Calculated properties

formula  symmetry  method  constant-pressure heat capacity Cp at 300 K computed with the r2SCAN functional [J/(mol K)]
Ti3W2O12  Pbcn  r²SCAN, quasi-harmonic to first order, at constant pressure, with the electrons' part, if any  318
BiAs  R3m  r²SCAN+rVV10, quasi-harmonic to first order, at constant pressure, with the electrons' part, if any  49.0